When wurtzite ZnTe (space group P63mc) is calculated with BLYP, the conventional cell volume (4 atoms) is 123.3 Å³ and the volume per atom is 30.84 Å³.

We ran PET-OMat-S+D3(BJ) (machine-learned potential) on AlIn$_{3}$Sb$_{4}$ (space group Cm) and found that its conventional cell volume is 1070 Å³, its number of formula units Z is 4 and its volume per atom is 33.42 Å³.

We ran BEEF-vdW on PdMnFe$_{6}$B$_{4}$ (space group Amm2) and found that its conventional cell volume (24 atoms) is 229.9 Å³.

We ran MACE-MPA-0+D3(BJ) (machine-learned potential) on ordered In$_{0.875}$Ga$_{0.125}$Sb$_{0.625}$As$_{0.375}$ (space group P3m1) and found that its conventional cell volume (16 atoms) is 508.6 Å³.

When Nb$_{4}$N$_{2}$PAs (space group P$\bar{6}$m2) is calculated with TM, the conventional cell volume is 109.0 Å³, the number of formula units Z is 1 and the volume per atom is 13.62 Å³.

We ran MS1 on Al$_{5}$Cu$_{2}$Ni$_{2}$Co (space group P4mm) and found that its conventional cell volume is 121.4 Å³ and its number of atoms in the cell is 10.

We ran r2SCAN+rVV10 on Co$_{3}$CsGe$_{4}$ (space group R$\bar{3}$m) and found that its conventional cell volume (hexagonal axes, Z = 6) is 1110 Å³.

When Rb3SbO4 (space group Imm2) is calculated with PBEsol, the conventional cell volume (Z = 2) is 385.1 Å³ and the volume per atom is 24.07 Å³.

When SrSbO2Cl (space group Cmcm) is calculated with r2SCAN, the conventional cell volume is 376.3 Å³ and the number of atoms in the cell is 20.

When InCsGeTe$_{4}$ (space group P2) is calculated with r2SCAN+rVV10, the conventional cell volume (Z = 1) is 291.5 Å³ and the volume per atom is 41.64 Å³.

When CsNO$_{3}$ (space group R3m) is calculated with PBEsol, the conventional cell volume (hexagonal axes, Z = 3) is 307.7 Å³ and the volume per atom is 20.51 Å³.

We ran WC on Al$_{4}$Ga$_{3}$CuCa$_{2}$ (space group P$\bar{4}$m2) and found that its conventional cell volume (Z = 1) is 192.3 Å³.

When fluorite-type PtAl2 (space group Fm-3m) is calculated with PBEsol, the conventional cell volume is 205.1 Å³ and the number of atoms in the cell is 12.

When Sr$_{3}$As$_{2}$P (space group P$\bar{6}$2m) is calculated with PBEsol, the conventional cell volume is 347.8 Å³ and the number of atoms in the cell is 12.

When Al$_{2}$GaBSb$_{4}$ (space group R3m) is calculated with r2SCAN+SOC, the conventional cell volume (hexagonal axes, 24 atoms) is 636.4 Å³.

When chalcopyrite BeSiAs$_{2}$ is calculated with r2SCAN, the conventional cell volume (16 atoms) is 303.4 Å³.